DFT results

| Formula | Symmetry | Case | Functional | Remark | Result |
|---|---|---|---|---|---|
| BeSnAsP | No. 9 | at 300 K | r2SCAN | - | lattice thermal conductivity (kL) 28 W/m-K; κ_lat without phonon-isotope scattering 30 W/m-K; lattice thermal conductivity at a grain size of 100 nm 7.8 W/m-K; phonon thermal diffusivity 17 mm²/s; isochoric volumetric heat capacity 1.67 MJ/(m³ K); specific-heat-weighted anharmonic phonon linewidth in percent of frequency 0.40 |
| Sr6Cr9O2S22 | No. 148 | at 600 K | r2SCAN | metallic, and in good metals electrons carry most of the heat; the lattice part leaves out scattering by electrons, so may be too high | lattice thermal conductivity (κl) along [100] 0.73 W/m-K; κL,b 0.73 W/m-K; lattice thermal conductivity along the c axis 0.55 W/m-K |